RbGaCl3 (P2_1/c) by r2SCAN+rVV10 → minimum Ga–Cl interatomic distance 2.22 Å, minimum Rb–Cl interatomic distance 3.27 Å
CsRb2ZnCl5 (I4/mcm) by r2SCAN+rVV10 → minimum Zn–Cl interatomic distance 2.26 Å, minimum Rb–Cl interatomic distance 3.24 Å, minimum Cs–Cl interatomic distance 3.54 Å
Bi3SiS6 (Cmc2_1) by r2SCAN+rVV10 → minimum Si–S interatomic distance 2.10 Å, minimum Bi–S interatomic distance 2.69 Å
Pt2Te3 (R-3m) by r2SCAN+rVV10 → minimum Pt–Te interatomic distance 2.61 Å
Al3AsTe3 (Cm) by r2SCAN+rVV10 → minimum Al–As interatomic distance 2.47 Å, minimum Al–Te interatomic distance 2.53 Å
NbRu (P4/mmm) by r2SCAN meta-GGA → minimum Nb–Ru interatomic distance 2.74 Å
CaRh2Sb2 (P4/nmm) by r2SCAN meta-GGA → minimum Rh–Sb interatomic distance 2.58 Å, minimum Ca–Sb interatomic distance 3.40 Å
Zr3Sn4Sb2 (C2) by r2SCAN meta-GGA → Sn–Sn nearest-neighbor distance 2.98 Å, minimum Zr–Sb interatomic distance 2.99 Å, minimum Zr–Sn interatomic distance 3.00 Å
K2Pa2S5 (Cmce) by r2SCAN+rVV10 → minimum Pa–S interatomic distance 2.72 Å, minimum K–S interatomic distance 3.16 Å
NaPuSiS4 (P-1) by r2SCAN meta-GGA → minimum Si–S interatomic distance 2.09 Å, minimum Pu–S interatomic distance 2.79 Å, minimum Na–S interatomic distance 2.92 Å
Ca2Pt7ZnP3 (I-4m2) by r2SCAN meta-GGA → minimum Pt–P interatomic distance 2.28 Å, Pt–Pt nearest-neighbor distance 2.80 Å, minimum Pt–Zn interatomic distance 2.80 Å, minimum Ca–P interatomic distance 3.04 Å
ordered KHg0.5Cd0.5F3 (P2_1/c) by r2SCAN meta-GGA → minimum Cd–F interatomic distance 2.22 Å, minimum Hg–F interatomic distance 2.29 Å, minimum K–F interatomic distance 2.63 Å